DFT results

[PET-OMat-S (machine-learned potential)] W2InC in P63/mmc: C44 = 76.31 GPa, Voigt-Reuss-Hill Poisson ratio ν_VRH = 0.309, longitudinal sound speed in the polycrystalline material = 4.659 km s⁻¹, speed of sound (shear waves, polycrystal) = 2.450 km s⁻¹, θ_D from the mean sound velocity = 331.2 K
[EAM (force field)] PdTiZr in P4/nmm (remark: doubtful: it relaxed to a cell whose proportions differ from the given one's by over 8%): C44 = 66.34 GPa, Voigt-Reuss-Hill Poisson ratio ν_VRH = 0.404, longitudinal sound speed in the polycrystalline material = 4.858 km s⁻¹, speed of sound (shear waves, polycrystal) = 1.954 km s⁻¹, θ_D from the mean sound velocity = 246.9 K
[MACE-MPA-0 (machine-learned potential)] WTiCSi in R3m: C44 = 62.19 GPa, Voigt-Reuss-Hill Poisson ratio ν_VRH = 0.320, longitudinal sound speed in the polycrystalline material = 5.738 km s⁻¹, speed of sound (shear waves, polycrystal) = 2.954 km s⁻¹, θ_D from the mean sound velocity = 420.2 K
[SevenNet-0 (machine-learned potential)] InCuPd4 in P3m1: C44 = 42.82 GPa, Voigt-Reuss-Hill Poisson ratio ν_VRH = 0.374, longitudinal sound speed in the polycrystalline material = 4.119 km s⁻¹, speed of sound (shear waves, polycrystal) = 1.845 km s⁻¹, θ_D from the mean sound velocity = 246.6 K
[HSE06] Cu3Au-type Ir3Nb: C44 = 286.7 GPa, Voigt-Reuss-Hill Poisson ratio ν_VRH = 0.223, longitudinal sound speed in the polycrystalline material = 5.978 km s⁻¹, speed of sound (shear waves, polycrystal) = 3.571 km s⁻¹, θ_D from the mean sound velocity = 481.4 K
[PET-OMAD-S (machine-learned potential)] In3Ga2As4Sb in R3m: C44 = 0.86 GPa, Voigt-Reuss-Hill Poisson ratio ν_VRH = 0.419, empirically estimated Vickers hardness = 1.340 GPa, longitudinal sound speed in the polycrystalline material = 3.393 km s⁻¹, speed of sound (shear waves, polycrystal) = 1.267 km s⁻¹, θ_D from the mean sound velocity = 142.4 K
[PBEsol] SnFrBr3 in Pm-3m: C44 = 5.16 GPa, Voigt-Reuss-Hill Poisson ratio ν_VRH = 0.312
[LDA] InY2Mg in Fm-3m: C44 = 59.07 GPa, Voigt-Reuss-Hill Poisson ratio ν_VRH = 0.281